DFT results

beta-Co was studied in DFT (PBE), where its cell volume (4 atoms) equals 43.70 Å³.

monoclinic ordered Al<sub>0.5</sub>Ga<sub>1.5</sub>O<sub>3</sub> in No. 8 was studied in GFN1-xTB (tight binding), where its unit cell volume (20 atoms) equals 221.1 Å³ and its volume per atom equals 11.06 Å³.

tetragonal Ba2 Cd1 Zn1 in No. 123 was studied in PET-OMat-S (machine-learned potential), where its unit cell volume equals 148.4 Å³ and its number of formula units Z equals 1.

monoclinic In1 Nb1 O4 in No. 13 was studied in AM05, where its conventional cell volume equals 145.0 Å³ and its number of atoms in the cell equals 12.

rhombohedral La2 Mg1 O6 Sn1 in No. 148 was studied in DFT (r2SCAN), where its cell volume (hexagonal axes, 30 atoms) equals 386.8 Å³ and its volume per atom equals 12.89 Å³.

Within r2SCAN+rVV10, orthorhombic As1 Ge1 Sb1 Te5 in No. 62 is found to have a conventional cell volume (Z = 4) of 1054 Å³.

Within revPBE0, rhombohedral Co1 Nb1 O3 in No. 148 is found to have a cell volume (hexagonal axes) of 338.5 Å³ and a number of atoms in the cell of 30.

tetragonal Cr1 K3 O8 in No. 121 was studied in SevenNet-0+D3(BJ) (machine-learned potential), where its volume of the unit cell equals 346.5 Å³, its number of atoms in the cell equals 24 and its volume per atom equals 14.44 Å³.